Crystal; Space group; System; Theory; Result
AgPbSF; P4/nmm; -; HSE06 hybrid DFT; computed band gap 2.18 eV
TlAgCeBr6; P-31c; -; r2SCAN+rVV10; "field gradient Vzz (Tl) -0.57 ×10²¹ V/m²; field gradient's asymmetry (Tl) 0.00; field gradient Vzz (Ag) 0.43 ×10²¹ V/m²; field gradient's asymmetry (Ag) 0.00; field gradient Vzz (Br) -10.1 ×10²¹ V/m²; field gradient's asymmetry (Br) 0.49"
Fm-3m RbI(100) on P-421m BaTe3(001); -; -; r2SCAN+rVV10; "work of separation 0.167 J/m²; shortest distance across 3.58 Å; interface dipole -0.301 eV"
Sc₅CN₄; I4/m; V_Sc⁰ (next to 2 C and 4 N), 30 atoms/cell; rev-vdW-DF2; density of states within about 0.4 eV of the Fermi level 0.416 states/eV per atom
SrSi2-type barium silicide; -; -; AM05; computed gap between filled and empty levels 0.050 eV
Ag₄MgMo₂Te₈O₂₄; P1; -; r2SCAN+U; "energy above hull 60 meV/atom; density 5.99 g/cm³; formation energy with spin-orbit coupling -1.233 eV/atom"
La₃PS₂; Immm; -; r2SCAN+rVV10; "plasma frequency 4.75 eV; rms Fermi velocity 7.33 ×10⁵ m/s; resistivity times mean free path 16.4 ×10⁻¹⁶ Ω m²; lowest plasma frequency 4.49 eV; highest plasma frequency 5.07 eV; resistivity times mean free path along best axis 14.8 ×10⁻¹⁶ Ω m²"
CaBi₂O₄; R3m; -; r2SCAN meta-GGA; "energy above hull 148 meV/atom; cohesive energy 4.30 eV/atom; density 7.17 g/cm³; formation energy with spin-orbit coupling -1.593 eV/atom"